First-principles data

Compound	Symmetry	Case	Functional	E$_{m}$ (H_i, lowest-barrier path, HSE06) [eV]
ScGaSiO$_{5}$	#62	ion: H, by: interstitial, directions: 1	a search for hops corrected in HSE06 (with a learned potential, which alone relaxed some or all structures)	0.2
Li$_{2}$FeCrO$_{4}$	#12	ion: H, by: interstitial, directions: 1	HSE06 (on a learned potential's structures, which DFT didn't relax again where its forces were small, with any size correction from that potential's own relaxations, and in HSE06's lattice)	0.56